Compound  Symmetry  Functional  Remark  Result
a-Ca0.8Nb0.2O1.11N0.12/4H-SiC stack  -  r2SCAN with hybrid band edges  a learned potential made the glass  hole injection barrier 2.392 eV
Ga4Sb4P5As3  #25  PET-OMat-S (machine-learned potential)  -  cell volume per atom 23 Å^3/atom
NH4Fe(HCO2)Cl2  C2/c  r2SCAN+U+rVV10 and HSE06  has imaginary modes  high-frequency dielectric constant ε∞ 2.68; ε0 − ε∞ 3.15; index of refraction (n) 1.64; birefringence 0.147; below-bandgap Fresnel reflectance 0.058; electronic polarisability 12.2 Å³ per formula unit
PrGaO3  Pnma  r2SCANh  4f levels left out  calculated smallest direct gap 5.56 eV